First-principles data

Within HSE06 + spin-orbit coupling, monoclinic Ba₂Cd₂As₃ (No. 12) is found to have a conductivity-to-relaxation-time ratio (undoped, most conductive direction, 600 K) of 0.020 ×10¹⁸ per Ω m s, a conductivity-to-relaxation-time ratio (undoped, most conductive direction, 900 K) of 0.27 ×10¹⁸ per Ω m s, an undoped σ/τ along the second-best conducting axis at 600 K of 0.012 ×10¹⁸ per Ω m s, an undoped σ/τ along the second-best conducting axis at 900 K of 0.16 ×10¹⁸ per Ω m s, an undoped electrical conductivity normalised by relaxation time τ (third principal axis, 600 K) of 0.0018 ×10¹⁸ per Ω m s and an undoped electrical conductivity normalised by relaxation time τ (third principal axis, 900 K) of 0.024 ×10¹⁸ per Ω m s.
Within DFT (r2SCAN), trigonal AmSiBO₅ (No. 144) is found to have an E_coh of 6.46 eV atom⁻¹, a density of 6.77 g/cm3 and an E_form (SOC) of -3.054 eV atom⁻¹.
tetragonal Hf₂RhCu (No. 123) was studied in DFT (r2SCAN), where its electric field gradient Vzz at Hf equals -1.14 ×10²¹ V/m², its electric field gradient asymmetry η at the hafnium nucleus equals 0.00, its unsigned quadrupole coupling constant (QCC) of Hf equals 92.8 MHz, its highest zero-field quadrupole resonance frequency of the Hf nuclei equals 19.9 MHz, its electric field gradient Vzz at Rh equals -3.46 ×10²¹ V/m² and its electric field gradient asymmetry η at the rhodium nucleus equals 0.00.
the junction between β-(InₓGa₁₋ₓ)₂O₃ (x = 0.125) and β-AlInₓGa₁₋ₓO₃ (x = 0.5) on a (2̄01) β-Ga₂O₃ substrate was studied in a dielectric-dependent hybrid + spin-orbit coupling (remark: this method failed a lab check: barrier for holes), where its valence band step from β-AlIn₀.₅Ga₀.₅O₃ to β-In₀.₂₅Ga₁.₇₅O₃ equals -0.072 eV.
Within r2SCAN+rVV10 shifted to the HSE06 gap, trigonal Hg₃SiO₂F₆ (No. 164) is found to have a n(E ⊥ c) at 589 nm of 1.80 and a RI at 589 nm (along c) of 1.63.
Within r2SCAN with hybrid band edges, a GaN channel with an amorphous Ta₀.₇Zr₀.₃O₂.₃₅ dielectric (remark: a learned potential made the glass; this method failed a lab check: barrier for electrons) is found to have a conduction band step from GaN to Ta₀.₇Zr₀.₃O₂.₃₅ of 1.293 eV.
Within DFT (r2SCAN), wurtz-stannite Ag₂CdGeS₄ is found to have a density of 4.77 g/cm3, an energy above the convex hull of competing phases of -10 meV atom⁻¹ and an E_coh of 3.24 eV atom⁻¹. Experimentally, Ag2CdGeS4 (Pmn21) has a density of 4.8334 g/cm³ (orthorhombic, Pmn2_1, X-ray density).
Within DFT (r2SCAN), Cs3KCr2O8 (P-3m1) is found to have an unsigned quadrupole coupling constant (QCC) of Cr of 3.73 MHz and a highest zero-field quadrupole resonance frequency of the Cr nuclei of 1.86 MHz.